Calculated properties

At the r2SCAN+rVV10 level, Tl2CuAgS2 (P-4m2) (remark: doubtful: the cell and its end members may not have kept one structure) shows an energy of mixing from TlCuS and TlAgS in the P4/nmm structure of 50.81 meV/atom.